crystal  case  method  remark  result
amorphous Al3O3N  La on Al's site  HSE  this method missed its lab check in oxides; a learned potential made the glass; only 3 of 6 sites gave a value  standard deviation over sites of the vertical charge transition level above the VBM, charge +1 to 0 0.56 eV
amorphous InGaZnO4  Al on Ga's site  HSE  this method missed its lab check; a learned potential made the glass  standard deviation over sites of the vertical charge transition level above the VBM, charge +1 to 0 0.29 eV
non-crystalline Nb0.2857O0.7143  electrons trapped by the film itself  HSE  this method missed its lab check; a learned potential made the glass  standard deviation over sites of the vertical charge transition level above the VBM, charge -1 to 0 0.23 eV; standard deviation over sites of the vertical charge transition level above the VBM, charge -2 to -1 0.38 eV
non-crystalline Y0.4O0.6  O vacancy (V_O)  HSE  this method missed its lab check; a learned potential made the glass  standard deviation over sites of the vertical charge transition level above the VBM, charge +1 to +2 0.42 eV
non-crystalline Al0.25Si0.125O0.625  holes trapped by the film itself  HSE  this method missed its lab check; a learned potential made the glass; HSE06 spreads holes too much in silica  standard deviation over sites of the vertical charge transition level above the VBM, charge +1 to 0 0.58 eV